Computed values

hexagonal Ti2Cu2InGa (P-6m2) by OFR2 -> theoretical bandgap energy 0.0 eV
β-LaNiSb3 by r²SCAN -> bandwidth of hyperbolic dispersion 0.09 eV, mean imaginary dielectric constant ε₂ due to interband transitions at wavelengths of 800 to 2500 nm 36
rhombohedral Ba2SrCaV2W2O12 (R-3) by HSE06 -> magnetization M 0.0 μ_B/atom
Sr3Lu2Si3O12 (Ia-3d), site: Sr by r2SCAN+U ΔSCF, scaled to measurement -> estimated energy of the first Ce³⁺ 4f–5d absorption band 2.55 eV
RbSmO2 (R-3m), interstitial Sm by r2SCAN with HSE06 band edges (remark: further charges may be stable) -> ZPL (h⁺ capture at q = +2) 3.93 eV, relaxation energy E_rel (hole capture, initial charge +2) 1.00 eV, mean phonon energy of the q → q + 1 hole-capture transition with q = +2 43 meV, lower bound on the electron–phonon coupling strength (Huang–Rhys S) for hole capture at defect charge +2 23.0, classical barrier height Eb for nonradiative h⁺ capture at q = +2 2.16 eV, photoluminescence peak energy for radiative recombination of a valence-band hole with the defect in charge state +2 2.93 eV
orthorhombic NaPd4P2 (Cmmm) by r²SCAN -> electric field gradient (EFG) Vzz at sodium nuclei -0.79 ×10²¹ V/m², Na-site field-gradient asymmetry parameter 0.22, size of the Na NMR quadrupolar coupling CQ 1.98 MHz, Na NQR frequency ν_NQR (highest line) 0.995 MHz, electric field gradient (EFG) Vzz at phosphorus nuclei 3.82 ×10²¹ V/m², P-site field-gradient asymmetry parameter 0.17
orthorhombic Cu2ZnSnSe2S2 (Pmn2_1) by HSE06 (remark: doubtful: it includes the strain energy of another functional's geometry) -> enthalpy of mixing ΔH_mix from the Pmn21 end members Cu2ZnSnS4 and Cu2ZnSnSe4 10.27 meV per atom
Mo3Ir (Pm-3n) by LDA -> formation energy -0.1 eV atom⁻¹
Gd2Cu2AlGa5 (Amm2) by PET-OMat-S (machine-learned potential) (remark: without LO-TO splitting) -> highest-frequency Γ mode without LO–TO splitting 348 1/cm
Sc3Cu8Zn (R3m) by r²SCAN -> electric field gradient (EFG) Vzz at zinc nuclei 0.32 ×10²¹ V/m², Zn-site field-gradient asymmetry parameter 0.00, size of the Zn NMR quadrupolar coupling CQ 0.947 MHz, Zn NQR frequency ν_NQR (highest line) 0.284 MHz
trigonal Y3Bi2S (P-3m1) by r2SCAN+rVV10 -> bare intraband plasma frequency ħω_p 3.12 eV, minimum principal-axis bare plasma energy ħω_p,min 2.24 eV, lowest plasmon excitation energy 15.46 eV, interband absorption onset energy 0.37 eV, fraction of incident sunlight absorbed by an opaque specimen 59 %, daylight transmittance of a 10 nm film 36 %
SrTiO3 (100) covered by CoAl2O4 (100) by r2SCAN+rVV10 -> work of separation 2.31 J m⁻², minimum distance across the interface d_min 1.87 Å, interfacial dipole 1.37 eV